First-principles data

At the HSE level, HgInPSe (space group R3m) shows a conventional cell volume (hexagonal axes) of 328.1 Å³ and a number of atoms in the cell of 12.

At the GGA-PBEsol level, Sc2HfO (space group Cmmm) shows a conventional cell volume (8 atoms) of 134.0 Å³.